DFT results

With r²SCAN+U, we obtain for Ba$_3$MnHf$_2$O$_9$ (P$\bar{3}$m1) a magnetic moment of 0.00 μB/formula unit.
Calculations on BaIrO$_3$ (P6$_3$mc) with r²SCAN yield a magnetic moment of 0.00 μB/formula unit.
Calculations on In7Si2 (P-3m1) with r²SCAN yield a magnetic moment of 0.00 μB/formula unit.
Calculations on Li$_4$ZnBeO$_4$ (I222) with r²SCAN yield a magnetic moment of 0.00 μB/formula unit.
With r²SCAN, we obtain for La$_3$NiO (Pnma) a total magnetic moment per formula unit of 0.00 μB.
With r²SCAN+U, we obtain for Ac2Cu2O5 (C2/m) a magnetic moment of 0.00 μB/formula unit.
With GGA-PBEsol, we obtain for Pt$_7$Ni (Fm$\bar{3}$m) (remark: doubtful; other calculations of this phase find no net moment) a net magnetic moment of 1.87 μB per formula unit.
With r²SCAN+U, we obtain for ZnFeO$_2$ (Pmc2$_1$) a magnetic moment of 0.00 μB per formula unit.
With GGA-PBEsol, we obtain for BiSc$_4$Te$_3$ (I4/mmm) a magnetic moment of 0.00 μB per formula unit.
With r²SCAN, we obtain for VPt$_8$ (I4/mmm) a M$_{tot}$ per f.u. of 0.00 μB.
With r²SCAN, we obtain for CsAu (P$\bar{4}$3n) a magnetic moment of 0.00 μB per formula unit.
With N12, we obtain for EuIn2 (Imma) a total magnetic moment of 7.02 μB per formula unit.
Calculations on TlSrF$_5$ (C2/c) with r²SCAN yield a magnetic moment of 0.00 μB/formula unit.
Calculations on Li5Pt2H12 (R-3m) with GGA-PBEsol yield a total magnetic moment per formula unit of 0.00 μB.
With r²SCAN, we obtain for NaCuS (Cmcm) a magnetic moment per formula unit of 0.00 μB.
With r²SCAN+rVV10, we obtain for YCrS$_3$ (Pnma) (remark: the magnetic order is undecided) a net magnetic moment of 0.00 μB per formula unit.
With r²SCAN, we obtain for BaAc$_2$ZnTe$_5$ (I4/mcm) a magnetic moment of 0.00 μB/formula unit.
Calculations on IrPSe (P2$_1$3) with r²SCAN yield a M$_{tot}$ per f.u. of 0.00 μB.
With r²SCAN, we obtain for SrMgAu (Pnma) a net moment per formula unit of 0.00 μB.
Calculations on rock-salt AgI with r²SCAN+rVV10 yield a net moment per formula unit of 0.00 μB.
With r²SCAN+rVV10, we obtain for Ta$_{13}$W$_6$Tl (P4/nmm) a magnetic moment of 0.00 μB per formula unit.
With r²SCAN, we obtain for CaAl (Pm$\bar{3}$m) a magnetic moment per formula unit of 0.00 μB.
Calculations on Al$_2$N (I4$_1$/amd) with r²SCAN yield a total magnetic moment of 0.00 μB per formula unit.
Calculations on CrTa3S6 (P6322) with r²SCAN yield a magnetic moment per formula unit of 3.04 μB.
Calculations on EuInF$_5$ (P2$_1$2$_1$2$_1$) with PBE+U (remark: another spin order may be lower) yield a magnetic moment per formula unit of 7.0 μB.
With r²SCAN, we obtain for ScInS$_2$ (P6$_3$/mmc) a total spin moment of 0.00 μB per formula unit.
With r²SCAN+rVV10, we obtain for Ba$_4$Sb$_5$Br$_2$ (I4/mmm) a magnetic moment per formula unit of 0.00 μB.
Calculations on intermetallic CePd5Al2 (I4/mmm) with r²SCAN (remark: the magnetic order is undecided) yield a total spin moment of 0.00 μB per formula unit.
Calculations on Cs2SrScBr6 (P-6m2) with r²SCAN+rVV10 yield a magnetic moment per formula unit of 0.00 μB.
Calculations on CrAu$_8$ (I4/mmm) with HSEsol yield a total spin moment per formula unit of 4.52 μB.
With r²SCAN, we obtain for Li6Pt2Sn (P6/mmm) a net moment of 0.00 μB/formula unit.
With r²SCAN+U, we obtain for Co$_3$Cr(PO$_4$)$_4$ (Pm) a magnetic moment per formula unit of 1.00 μB.